First-principles data

r2SCAN run on trigonal LaY2S3 (P-3m1) finished: permittivity at 633 nm (ε1) = -5.4, permittivity at 633 nm (ε2) = 2.0
r2SCAN run on rhombohedral ScPtAl4Ge2 (R-3m) finished: permittivity at 633 nm (ε1) = 12, permittivity at 633 nm (ε2) = 26
r2SCAN run on Zn2In2Ga (P4/mbm) finished: permittivity at 633 nm (ε1) = -45, permittivity at 633 nm (ε2) = 17
r2SCAN run on orthorhombic ZrAgSn (Pnma) finished: permittivity at 633 nm (ε1) = 6.0, permittivity at 633 nm (ε2) = 17
r2SCAN run on rhombohedral Y2Ru3Al (R-3m) finished: permittivity at 633 nm (ε1) = -5.3, permittivity at 633 nm (ε2) = 22
r2SCAN run on tetragonal ZrZnSb2 (P4/mmm) finished: permittivity at 633 nm (ε1) = -4.7, permittivity at 633 nm (ε2) = 29
r2SCAN run on tetragonal Sr2ScPd7P3 (I-4m2) finished: permittivity at 633 nm (ε1) = -2.0, permittivity at 633 nm (ε2) = 18
r2SCAN run on tetragonal La2PtZn4Ga3 (P-4m2) finished: permittivity at 633 nm (ε1) = -3.3, permittivity at 633 nm (ε2) = 22
r2SCAN run on orthorhombic Y2ScCuAl3Ge2 (Amm2) finished: permittivity at 633 nm (ε1) = 1.5, permittivity at 633 nm (ε2) = 26
r2SCAN run on tetragonal Ag2SnBi (P4/mmm) finished: permittivity at 633 nm (ε1) = -18, permittivity at 633 nm (ε2) = 20
r2SCAN+rVV10 run on CaRhBi3 (Amm2) finished: permittivity at 633 nm (ε1) = -6.8, permittivity at 633 nm (ε2) = 22
r2SCAN run on triclinic MgAl5 (P1) finished: permittivity at 633 nm (ε1) = -54, permittivity at 633 nm (ε2) = 17
r2SCAN run on cubic CeCu2In (Fm-3m) finished: permittivity at 633 nm (ε1) = -3.4, permittivity at 633 nm (ε2) = 10
r2SCAN run on SmScSi (I4/mmm) finished: permittivity at 633 nm (ε1) = 2.7, permittivity at 633 nm (ε2) = 20
r2SCAN+rVV10 run on Nd5Sb3 (P63/mcm) finished: permittivity at 633 nm (ε1) = 4.3, permittivity at 633 nm (ε2) = 12
r2SCAN run on tetragonal CaMgIn2 (P4/mmm) finished: permittivity at 633 nm (ε1) = -13, permittivity at 633 nm (ε2) = 12
r2SCAN run on tetragonal Ag4Zn5Ga (P4/mmm) finished: permittivity at 633 nm (ε1) = -29, permittivity at 633 nm (ε2) = 15
r2SCAN run on LiPb2PdO6 (P21/c) finished: permittivity at 633 nm (ε1) = 7.9, permittivity at 633 nm (ε2) = 3.2
r2SCAN run on tetragonal Mg2In9Bi (P4/mmm) finished: permittivity at 633 nm (ε1) = -41, permittivity at 633 nm (ε2) = 20
r2SCAN run on orthorhombic Ca3Pt3Cu (Cmcm) finished: permittivity at 633 nm (ε1) = -2.1, permittivity at 633 nm (ε2) = 13
r2SCAN+rVV10 run on MgIn4Bi2 (Cmmm) finished: permittivity at 633 nm (ε1) = -20, permittivity at 633 nm (ε2) = 19
r2SCAN run on HfZrPd2Au2In2 (P-4m2) finished: permittivity at 633 nm (ε1) = 0.35, permittivity at 633 nm (ε2) = 13
r2SCAN run on trigonal Mg3Rh2Pt (P-3m1) finished: permittivity at 633 nm (ε1) = -9.5, permittivity at 633 nm (ε2) = 17
r2SCAN run on hexagonal Mg2SnN (P63/mmc) finished: permittivity at 633 nm (ε1) = -6.6, permittivity at 633 nm (ε2) = 6.8